First-principles data

Cu2C5NH4SBr (No. 7)
functional: r²SCAN
unit-cell volume (28 atoms): 363.2 Å³

Ca3WO6 (tricalcium tungstate) (No. 14)
functional: rev-vdW-DF2
unit-cell volume (Z = 2): 257.2 Å³

Sr2PbBaHF7 (No. 6)
functional: SevenNet-0 (machine-learned potential)
unit-cell volume (12 atoms): 216.0 Å³
volume per atom: 18.00 Å³

PdNiInSb (Pmn21)
functional: r²SCAN
unit-cell volume: 145.8 Å³
number of formula units Z: 2
volume per atom: 18.22 Å³

HfSi3C4 (No. 115)
functional: GGA-PBEsol
unit-cell volume: 92.72 Å³
number of atoms in the cell: 8

CdSn2Cl6 (R-3m)
functional: r²SCAN+rVV10
unit-cell volume (hexagonal axes): 750.1 Å³
number of atoms in the cell: 27

Ca2Ni6P5 (No. 139)
functional: GGA-PBEsol
unit-cell volume: 345.2 Å³
number of formula units Z: 2

BaGeO3 (barium germanate) (No. 2)
functional: r²SCAN
unit-cell volume: 1024 Å³
number of formula units Z: 12